tetragonal Cd₂AsBr [I4̄2d, #122] was studied in HSE06, where its computed Eg^dir equals 1.434 eV.
Within r2SCAN, Li2InO [P-3m1] is found to have a mass per unit volume of 4.65 g/cm3, a ΔE vs. competing phases of 53 meV/atom, a cohesive energy per atom of 3.52 eV atom⁻¹ and a D(EF) of 0.11 per eV per atom.
Within r²SCAN with HSE06 band edges, a vacant S site in monoclinic Ag₃BiS₃ [P2₁/c, #14] (site multiplicity 4, Wyckoff letter e, coordinates 0.44 0.66 0.6) (remark: further charges may be stable) is found to have a transition level (2+/0) above Ev of 0.65 eV, a transition level (2+/0) below Ec of 1.24 eV, a transition level (0/2−) above Ev of 1.52 eV and a transition level (0/2−) below Ec of 0.36 eV.
Within r2SCAN, orthorhombic MoNiIr₂ [Pmmn, #59] is found to have an electric field gradient (EFG) Vzz at molybdenum nuclei of 2.87 ×10²¹ V/m², an EFG asymmetry (Mo) of 0.40, a Mo quadrupolar coupling constant CQ (absolute value) of 1.53 MHz, a highest NQR transition frequency for Mo of 0.445 MHz, an electric field gradient (EFG) Vzz at nickel nuclei of 2.69 ×10²¹ V/m² and an EFG asymmetry (Ni) of 0.82.
a BaAgP (0001)/rhombohedral InSe (0001) junction was studied in r²SCAN+rVV10, where its ideal work of separation equals 0.431 J/m2, its minimum atom–atom distance between film and substrate equals 3.29 Å and its interfacial dipole shift equals -2.58 eV.
Within r²SCAN+rVV10, cubic Ba₄As₃ [I4̄3d, #220] is found to have a computed Eg of 0.00 eV.
Within r2SCAN, rhombohedral barium cyanate (BaC₂O₂N₂) [R3̄c, #167] is found to have a density of states effective mass for electrons of 5.4 m_0, a CB effective density of states at 300 K of 3.2e+20 cm^-3, an energy offset of the second conduction band from the first of 0.00 eV, an effective mass of a hole (m*h) of 15 m_0, a density-of-states mass md* for holes of 19 m_0 and an effective density of states in the valence band at 300 K of 2e+21 cm^-3.
amorphous Al54La39Ta7 oxide was studied in r²SCAN with HSE06's shift (remark: a learned potential made the glass), where its computed Eg (Tauc) equals 5.506 eV and its RI at 633 nm equals 1.872.
Within r²SCAN+rVV10, TiS2I2 [C2/m] is found to have a density-of-states mass md* for holes of 4.1 m_0, an effective density of states in the valence band at 300 K of 2.1e+20 cm^-3 and an energy separation ΔE to the next valence band of 0.01 eV.
Sc2CoCu2 [I4/mmm] was studied in r²SCAN with spin–orbit coupling, where its Co orbital magnetic moment (spin quantization axis along c) equals 0.040 Bohr magnetons, its Sc orbital moment for magnetization along the a axis equals -0.003 Bohr magnetons and its Co orbital moment for magnetization along the a axis equals 0.041 Bohr magnetons.
monoclinic Tl₂CeNp₂S₆ [C2/m, #12] was studied in r²SCAN+rVV10, where its E_VBM − E_VBM(opposite spin) equals 1.05 eV and its energy of the other spin channel's band edge above the conduction band minimum equals 0.78 eV.
rhombohedral Hf₂SbTe₂ [R3̄m, #166] was studied in r²SCAN+rVV10, where its electronic density of states N(EF) with SO coupling equals 0.35 per eV per atom.
Within r2SCAN, half-Heusler ScPtSb ((110) biaxial strain, ε = -1%) is found to have a frequency of the lowest Γ-point optical mode (negative values denote imaginary frequencies) of 154.1 cm⁻¹, an orientation-averaged phonon thermal conductivity at 300 K of 12.95 W/mK and an average κL at 300 K (isotopically pure) of 13.04 W/mK.
Mobile holes (h⁺) in rhombohedral Bi₂MgHfO₆ [R3, #146] was studied in r²SCAN with spin–orbit coupling, where its largest ratio of power factor to scattering time at 300 K equals 34 ×10¹⁰ W/(m K² s), its largest ratio of power factor to scattering time at 600 K equals 39 ×10¹⁰ W/(m K² s) and its largest ratio of power factor to scattering time at 900 K equals 37 ×10¹⁰ W/(m K² s).
orthorhombic La₂Al₃Sn [Pmm2, #25] was studied in r2SCAN, where its unscreened Drude plasma frequency ħω_p equals 3.35 eV, its lowest unscreened intraband plasma energy over electric-field directions equals 2.93 eV, its ħω of the lowest plasmon equals 12.80 eV, its fraction of incident sunlight absorbed by an opaque specimen equals 48 %, its luminous transmittance of a 10 nm thick film equals 30 % and its spectral width of the indefinite-permittivity range equals 0.00 eV.
tetragonal Y₂FeRh₅B₂ [P4/mbm, #127] was studied in r2SCAN, where its m(Y) equals -0.04 Bohr magnetons and its m(Fe) equals 3.53 Bohr magnetons.
Within r2SCAN, trigonal AlBN₂ [P3m1, #156] (external pressure of 5 GPa) is found to have a frequency of the lowest Γ-point optical mode (negative values denote imaginary frequencies) of 318.3 cm⁻¹, an orientation-averaged phonon thermal conductivity at 300 K of 34.26 W/mK, a lattice contribution to the thermal conductivity normal to the c axis at 300 K of 27.68 W/mK, a c-axis component of the lattice thermal conductivity tensor at 300 K of 47.44 W/mK and an average κL at 300 K (isotopically pure) of 34.58 W/mK.
rhombohedral BaPtF [R3̄m, #166] (at 300 kelvin) was studied in r2SCAN, where its median speed of heat-carrying phonons along the highest-κ direction equals 1.4 km/s and its median lifetime of heat-carrying phonons along the direction of highest thermal conductivity equals 21 ps.
V3CoRu2 [P4/mmm] was studied in r2SCAN, where its resistivity × MFP, worst axis equals 21.5 ×10⁻¹⁶ Ω m² and its degree of spin polarization of the current equals 0.0 %.
Within r2SCAN, hexagonal Sc₃ZnO [P6₃/m, #176] is found to have a normalized volume derivative of the magnetic moment, (V/M)(dM/dV) of 0.13 and a B of 94.1 GPa.
Within r2SCAN, hole self-trapping in orthorhombic K₂AlF₅·H₂O [Cmcm, #63] is found to have a trapping energy of 1.86 eV, an Et − Ev of 3.96 eV, a strain energy of the distorted lattice of 2.10 eV and a barrier height for site-to-site hopping of 0.69 eV.
Ni2RuPtAl4 [R-3m] was studied in r2SCAN, where its volume equals 12.9 Å³/atom.
Within r2SCAN, amorphous Zr₀.₇₆Si₀.₂₄O₁.₁₇₂N₀.₅₅₂ (remark: a learned potential made the glass) is found to have a static dielectric constant ε0 of 22.533.
Cl on the O site in monoclinic LiPrO₂ [P2₁/c, #14] (site multiplicity 4, Wyckoff letter e, coordinates 0.07 0.63 0.8) was studied in r²SCAN with HSE06 band edges (remark: further charges may be stable), where its N_unpaired (q = +1) equals 0.00 and its N_unpaired (q = 0) equals 1.
Si migration by the interstitial mechanism in TiO2 [I41/amd] (anatase, charge +4) was studied in r2SCAN, where its ΔEm for 3D migration equals 1.72 eV.
triclinic C₂₆H₁₆N₄O₄ [P1̄, #2] was studied in r²SCAN+rVV10, where its dNN(C–H) equals 1.08 Å, its dNN(C–O) equals 1.22 Å, its dNN(C–N) equals 1.33 Å and its shortest C–C bond length equals 1.38 Å.
Ag on the W site in 2H-tungsten diselenide [P6₃/mmc, #194] was studied in r²SCAN+rVV10 with HSE06 band edges (remark: further charges may be stable), where its donor level (+/0) above Ev equals 0.18 eV, its donor level (+/0) below Ec equals 1.32 eV, its acceptor level (0/−) above Ev equals 0.68 eV, its acceptor level (0/−) below Ec equals 0.82 eV, its double acceptor level (−/2−) above Ev equals 1.14 eV and its double acceptor level (−/2−) below Ec equals 0.36 eV.
tetragonal BaZn₂AlSi [I4mm, #107] was studied in r2SCAN, where its dNN(Al–Si) equals 2.59 Å, its dNN(Zn–Si) equals 2.62 Å and its dNN(Ba–Si) equals 3.41 Å.
monoclinic LiU₂PuS₄ [P2/m, #10] was studied in r2SCAN, where its average partial charge on lithium by Bader partitioning equals 0.91 e, its average partial charge on uranium by Bader partitioning equals 1.69 e, its average partial charge on plutonium by Bader partitioning equals 1.51 e and its average partial charge on sulfur by Bader partitioning equals -1.45 e.
Within r²SCAN+rVV10, amorphous B41Al40Si19 oxide (remark: a learned potential made the glass) is found to have an ion-clamped dielectric constant of 2.45 and a static dielectric constant ε0 of 5.56.
P63/mmc Ti(10-10) on P213 RuSi(100) was studied in r²SCAN+rVV10, where its minimum atom–atom distance between film and substrate equals 2.35 Å and its interfacial dipole shift equals -0.78 eV.
Within the study of doping limits (r²SCAN+rVV10, against HSE06's band edges), Hg3ZnS4 [P-43m] is found to have an upper limit of the Fermi level under n-type doping, measured down from the CBM of -0.57 eV.